First-principles data

r²SCAN+rVV10 gives Rb2KAlCl6 (space group Fm-3m) an energy of formation of -2.15 eV per atom.
DFT-PBEsol gives Mg2YAs2 (space group P-3m1) an energy of formation of -0.88 eV per atom.